DFT results

Ge2Ga2Se5 (P-3m1, #164) was studied in WC (remark: doubtful: it includes the strain energy of another functional's geometry), where its formation enthalpy equals -0.36 eV per atom.
Within r2SCAN+rVV10, Ga2GeS4 (P-3m1, #164) is found to have a formation enthalpy of -0.58 eV per atom.
Tl3PS4 (P-1, #2) was studied in r2SCAN+rVV10, where its formation enthalpy equals -0.50 eV per atom.
Within r2SCAN+rVV10, Na4Tl15Te20 (C2) is found to have a formation enthalpy of -0.33 eV per atom.